Calculated properties

Q: What does DFT-r2SCAN give for Ti2AuN in P4/nmm?
A: The density is 9.51 g/cm³, the energy above competing phases is 86 meV/atom, the cohesive energy is 5.57 eV/atom and the states at Fermi level is 0.46 per eV per atom.

Q: What does DFT-r2SCAN give for BaAu4Si2 in No. 65?
A: The states at Fermi level with spin-orbit coupling is 0.37 per eV per atom.

Task: estimate the DFT-r2SCAN result for La3Fe2Sn4 in No. 12.
Answer: electrons per atom (filled shells, Sn 5s) 1.4, band centre from the Fermi level (filled shells, Sn 5s) -7.46 eV, electrons per atom (filled shells, Sn 5p) 2.9 and band centre from the Fermi level (filled shells, Sn 5p) -2.24 eV

Task: estimate the DFT-r2SCAN result for KSbO2 in No. 15.
Answer: electron mass (at 14° from a) 0.53 m_e, electron mass (along b) 0.58 m_e and electron mass (at 14° from the normal to the ab plane) 0.97 m_e